| Crystal | Symmetry | System | Method | Remark | Result |
|---|---|---|---|---|---|
| tantalum trisulphide (TaS3) | C2/m | evaluated at temperature T = 600 K | r2SCAN+rVV10 | metallic, and in good metals electrons carry most of the heat; the lattice part leaves out scattering by electrons, so may be too high | lattice thermal conductivity κL in the a direction 0.70 W/m-K; lattice thermal conductivity along the b axis 8.8 W/m-K; lattice thermal conductivity κl in the c direction 1.7 W/m-K |
| scandium orthoaluminate perovskite | Pnma | evaluated at temperature T = 600 K | r2SCAN | - | lattice thermal conductivity κL in the a direction 5.8 W/m-K; lattice thermal conductivity along the b axis 5.4 W/m-K; lattice thermal conductivity κl in the c direction 6.2 W/m-K |
| CdZnSi2As4 | I-4 | at 300 K | r2SCAN | - | lattice heat conductivity 11 W/m-K; κ_lat without phonon-isotope scattering 11 W/m-K; lattice thermal conductivity including grain-boundary scattering (100 nm grains) 4.3 W/m-K; lattice heat diffusivity 6.7 mm²/s; CV/V 1.65 MJ/(m³ K); heat-capacity-weighted anharmonic phonon linewidth as a percentage of frequency 0.68 |
| dithulium trisulfide (Tm2S3) | R-3c | evaluated at temperature T = 300 K | r2SCAN | - | lattice thermal conductivity κL in the a direction 5.7 W/m-K; lattice thermal conductivity along the b axis 5.7 W/m-K; lattice thermal conductivity κl in the c direction 7.3 W/m-K |
| platinous sulfide (PtS) | P42/mmc | evaluated at temperature T = 600 K | r2SCAN | - | lattice thermal conductivity κL in the a direction 33 W/m-K; lattice thermal conductivity along the b axis 33 W/m-K; lattice thermal conductivity κl in the c direction 33 W/m-K |
| Ca4GeP4 | P42/nmc | at 300 K | r2SCAN | - | lattice heat conductivity 3.8 W/m-K; κ_lat without phonon-isotope scattering 3.9 W/m-K; lattice thermal conductivity including grain-boundary scattering (100 nm grains) 2.4 W/m-K; lattice heat diffusivity 2.4 mm²/s; CV/V 1.61 MJ/(m³ K); heat-capacity-weighted anharmonic phonon linewidth as a percentage of frequency 2.0 |
| Cd3TeSe2 | Fdd2 | evaluated at temperature T = 300 K | r2SCAN+rVV10 | - | lattice thermal conductivity κL in the a direction 2.6 W/m-K; lattice thermal conductivity along the b axis 2.7 W/m-K; lattice thermal conductivity κl in the c direction 2.9 W/m-K |
| Sr2BiAlS5 (strontium bismuth aluminum sulfide) | Cmc21 | evaluated at temperature T = 600 K | r2SCAN | - | lattice thermal conductivity κL in the a direction 1.4 W/m-K; lattice thermal conductivity along the b axis 0.56 W/m-K; lattice thermal conductivity κl in the c direction 0.56 W/m-K |
| manganese tetraboride (MnB4) | Pnnm | evaluated at temperature T = 600 K | r2SCAN | metallic, and in good metals electrons carry most of the heat; by PBEsol, their part is 20 W/(m K) at 300 K; the lattice part leaves out scattering by electrons, so may be too high | lattice thermal conductivity κL in the a direction 22 W/m-K; lattice thermal conductivity along the b axis 32 W/m-K; lattice thermal conductivity κl in the c direction 26 W/m-K |
| CsPO2S | P-1 | evaluated at temperature T = 300 K | r2SCAN+rVV10 | - | lattice thermal conductivity κL in the a direction 0.49 W/m-K; lattice thermal conductivity along the b axis 0.39 W/m-K; lattice thermal conductivity κl in the c direction 0.45 W/m-K |
| BaNbO2N | P4mm | evaluated at temperature T = 600 K | r2SCAN | - | lattice heat conductivity 5.1 W/m-K; κ_lat without phonon-isotope scattering 5.1 W/m-K; lattice thermal conductivity including grain-boundary scattering (100 nm grains) 4.0 W/m-K; lattice heat diffusivity 1.9 mm²/s; CV/V 2.64 MJ/(m³ K); heat-capacity-weighted anharmonic phonon linewidth as a percentage of frequency 4.0 |
| SnGeSi2 | I-42d | at 300 K | r2SCAN | - | lattice heat conductivity 55 W/m-K; κ_lat without phonon-isotope scattering 71 W/m-K; lattice thermal conductivity including grain-boundary scattering (100 nm grains) 13 W/m-K; lattice heat diffusivity 36 mm²/s; CV/V 1.51 MJ/(m³ K); heat-capacity-weighted anharmonic phonon linewidth as a percentage of frequency 0.19 |